DFT results

According to DFT-HSE06, cubic AlCo₄Nb in F-43m has a Poisson's ratio (Hill) of 0.331, a v_L (polycrystal) of 6.599 km/s, a transverse wave speed c_T in a polycrystalline solid of 3.313 km/s and a Debye temperature derived from elastic moduli of 487.2 K.
At the DFT-r2SCAN level, Sc3As5O12 in I-43m (remark: with most of the surface rearranged) shows an ECS flatness of 1, an elongation of the equilibrium crystal shape of 1 and an E_f of a 5 nm nanoparticle of -2.164 eV/atom.
According to N12-SX, Ag4AlGa3Te8 in C2 has a calculated E_g^dir of 1.296 eV.
At the r2SCAN+rVV10 level, monoclinic TmSm₂Na₃Se₆ in C2/m shows a formation energy of -1.98 eV/atom.